First-principles data

AsO2 [C2/c] by r2SCANh → cell volume V 247.2 Å³, number of atoms in the cell 24
Y-Zn-Ga compound Y2Zn6Ga [P-3m1] by DFT-PBEsol → cell volume V 155.6 Å³, number of formula units Z 1
L12 Pb3La [Pm-3m] by DFT (r2SCAN) → cell volume V (4 atoms) 121.2 Å³
ordered KNa0.5Li0.5S0.5Se0.5 [Pmm2] by DFT (LDA) → cell volume V 140.9 Å³, number of atoms in the cell 6
ordered K0.5Na0.5AgCl2 [P4/mmm] by DFT (r2SCAN) → cell volume V 189.6 Å³, number of atoms in the cell 8
SrAl2Si2 [P-3m1] by LAK → cell volume V 114.1 Å³, number of formula units Z 1, volume per atom 22.83 Å³
Ti-Pt-Zn compound TiPtZn [Cmcm] by DFT (r2SCAN) → cell volume V (Z = 4) 184.2 Å³
Ba-In compound BaIn [Pm-3m] by DFT (r2SCAN) → cell volume V (Z = 1) 77.60 Å³
CsIO3 [R3m] by DFT (r2SCAN) → cell volume V (hexagonal axes, 15 atoms) 309.1 Å³
Bi2SnInCu2Pd2 [P3m1] by DFT (LDA) → cell volume V (Z = 1) 159.1 Å³, volume per atom 19.89 Å³
barium indium oxide Ba2In2O5 [C2/m] by hybrid DFT (HSE06) → cell volume V (18 atoms) 309.7 Å³
yttrium indium oxide Y6In3O2 [I4/mmm] by hybrid DFT (HSE06) → cell volume V (Z = 2) 541.5 Å³, volume per atom 24.61 Å³